{"compound": "B2 Ca1 In1 O6", "space_group": "R-3, No. 148", "method": "r2SCAN meta-GGA", "E_hull [meV/atom]": 107, "cohesive energy Ec [eV/atom]": 5.81, "total DOS at the Fermi energy [per eV per atom]": 0.27, "γ_band [mJ/(mol K²)]": 6.3, "ρ_calc [g/cc]": 3.92}
{"compound": "Be2 S1 Se1", "space_group": "P-4m2, No. 115", "method": "r2SCAN meta-GGA", "Cv (T = 50 K) [J/(mol K)]": 9.2, "Cv (T = 100 K) [J/(mol K)]": 28.4, "Cv (T = 200 K) [J/(mol K)]": 58.8, "Cv (T = 298 K) [J/(mol K)]": 75.6, "Cv (T = 600 K) [J/(mol K)]": 92.4, "Cv (T = 1000 K) [J/(mol K)]": 97.2}
{"compound": "Y3Cu8Al3", "space_group": "Immm", "method": "r2SCAN meta-GGA", "E_hull [meV/atom]": 61, "cohesive energy Ec [eV/atom]": 4.19, "total DOS at the Fermi energy [per eV per atom]": 0.49, "γ_band [mJ/(mol K²)]": 16.2, "ρ_calc [g/cc]": 6.24}
{"compound": "Cd1 N1 Rh1 Sr2", "space_group": "P4/mmm, No. 123", "method": "PBEsol+DMFT", "coefficient of the T-linear term in the electronic heat capacity [mJ/(mol K²)]": 4.570}
{"compound": "C15 ZrMo2", "space_group": "Fd-3m, No. 227", "method": "r2SCAN meta-GGA", "vibrational entropy at 50 K [J/(mol K)]": 6.0, "vibrational entropy at 100 K [J/(mol K)]": 26.7, "vibrational entropy at 200 K [J/(mol K)]": 65.7, "vibrational entropy at 298 K [J/(mol K)]": 92.7, "vibrational entropy at 600 K [J/(mol K)]": 143.4, "vibrational entropy at 1000 K [J/(mol K)]": 181.2}
{"compound": "Cu1 Pd2 Zn1", "space_group": "Fm-3m, No. 225", "method": "r2SCAN meta-GGA", "E_hull [meV/atom]": 0.0, "cohesive energy Ec [eV/atom]": 3.81, "total DOS at the Fermi energy [per eV per atom]": 0.16, "γ_band [mJ/(mol K²)]": 1.48, "ρ_calc [g/cc]": 10.51}
{"compound": "Ge2 In1 Tb2", "space_group": "P4/mbm, No. 127", "method": "r2SCAN meta-GGA", "E_hull [meV/atom]": 0.0, "total DOS at the Fermi energy [per eV per atom]": 0.44, "γ_band [mJ/(mol K²)]": 5.15, "ρ_calc [g/cc]": 8.42}
{"compound": "La3Mg4Pt4", "space_group": "Immm", "method": "r2SCAN meta-GGA", "E_hull [meV/atom]": 5, "cohesive energy Ec [eV/atom]": 4.72, "total DOS at the Fermi energy [per eV per atom]": 0.54, "γ_band [mJ/(mol K²)]": 13.9, "ρ_calc [g/cc]": 8.68, "formation enthalpy with spin-orbit coupling [eV/atom]": -0.936}
{"compound": "Ga1 Si3", "space_group": "P-3, No. 147", "method": "PET-MAD, harmonic, at constant volume, on a structure that the potential relaxed and DFT didn't", "MLIP harmonic CV(298 K) [J/(mol K)]": 83.6}
{"compound": "Cu3 Se4 Si1", "space_group": "I-42m, No. 121", "method": "r2SCAN meta-GGA", "E_hull [meV/atom]": 0.0, "cohesive energy Ec [eV/atom]": 3.67, "total DOS at the Fermi energy [per eV per atom]": 0.69, "γ_band [mJ/(mol K²)]": 12.96, "ρ_calc [g/cc]": 5.41}
{"compound": "Bi1 Ir1 O6 Rh1", "space_group": "P42nm, No. 102", "method": "r2SCAN meta-GGA", "E_hull [meV/atom]": 91, "cohesive energy Ec [eV/atom]": 4.48, "total DOS at the Fermi energy [per eV per atom]": 0.37, "γ_band [mJ/(mol K²)]": 7.83, "ρ_calc [g/cc]": 9.31, "formation enthalpy with spin-orbit coupling [eV/atom]": -0.893}
{"compound": "S2 V5", "space_group": "I4/mmm, No. 139", "method": "PBEsol+DMFT", "coefficient of the T-linear term in the electronic heat capacity [mJ/(mol K²)]": 15.309}
{"compound": "Cr1 Fe1 Ir2", "space_group": "P2/m, No. 10", "method": "PBEsol+DMFT", "coefficient of the T-linear term in the electronic heat capacity [mJ/(mol K²)]": 13.456}
{"compound": "Ni6Zn2Ge", "space_group": "P-62m", "system": "(10-10) surface, 5.9 Å film", "method": "PBEsol+DMFT", "coefficient of the T-linear term in the electronic heat capacity [mJ/(mol K²)]": 31.284}
{"compound": "Mn1 Pt4 Zn5", "space_group": "Pmma, No. 51", "method": "r2SCAN meta-GGA", "E_hull [meV/atom]": 92, "cohesive energy Ec [eV/atom]": 3.83, "total DOS at the Fermi energy [per eV per atom]": 0.33, "γ_band [mJ/(mol K²)]": 7.7, "ρ_calc [g/cc]": 13.58, "formation enthalpy with spin-orbit coupling [eV/atom]": -0.470}
{"compound": "Ir3 Ni2", "space_group": "R-3m, No. 166", "method": "PBEsol+DMFT", "coefficient of the T-linear term in the electronic heat capacity [mJ/(mol K²)]": 20.875}
{"compound": "amorphous Ti53Zr47", "method": "r2SCAN meta-GGA", "remark": "a learned potential made the glass; some cells are partly ordered", "phonon entropy Sph (T = 300 K) [k_B per atom]": 4.28, "E_ZPE [meV/atom]": 29.0}
{"compound": "In2 Pt4 Sr3", "space_group": "C2/m, No. 12", "method": "r2SCAN meta-GGA", "E_hull [meV/atom]": 49, "cohesive energy Ec [eV/atom]": 4.51, "total DOS at the Fermi energy [per eV per atom]": 0.46, "γ_band [mJ/(mol K²)]": 9.72, "ρ_calc [g/cc]": 9.48, "formation enthalpy with spin-orbit coupling [eV/atom]": -0.818}
{"compound": "Ag1 Ni1 Te4", "space_group": "P2/m, No. 10", "method": "r²SCAN+rVV10", "E_hull [meV/atom]": 45, "cohesive energy Ec [eV/atom]": 3.11, "total DOS at the Fermi energy [per eV per atom]": 0.49, "γ_band [mJ/(mol K²)]": 7.02, "ρ_calc [g/cc]": 7.62, "formation enthalpy with spin-orbit coupling [eV/atom]": -0.098}
{"compound": "Cu1 Ga1 Pd2", "space_group": "Fm-3m, No. 225", "method": "PBEsol+DMFT", "coefficient of the T-linear term in the electronic heat capacity [mJ/(mol K²)]": 3.464}
{"compound": "Fe3 Zn1", "space_group": "Cmmm, No. 65", "method": "PBEsol+DMFT", "coefficient of the T-linear term in the electronic heat capacity [mJ/(mol K²)]": 48.80}
{"compound": "Bi1 In5 Ni2 Pd2", "space_group": "P3m1, No. 156", "method": "PBEsol+DMFT", "coefficient of the T-linear term in the electronic heat capacity [mJ/(mol K²)]": 10.04}
{"compound": "Y3WN5", "space_group": "Pnma", "method": "PET-MAD, harmonic, on a structure that the potential relaxed and DFT didn't", "ω_upper/ω_lower of the lowest phonon gap (MLIP, 1 if none)": 1.13, "MLIP zero-point energy E_ZPE [meV/atom]": 63.4, "MLIP vibrational entropy S_vib at 298 K [J/(mol K)]": 197.1}
{"compound": "Ca4 Co3 Ir3 Pb2", "space_group": "R-3m, No. 166", "method": "PBEsol+DMFT", "coefficient of the T-linear term in the electronic heat capacity [mJ/(mol K²)]": 179.0}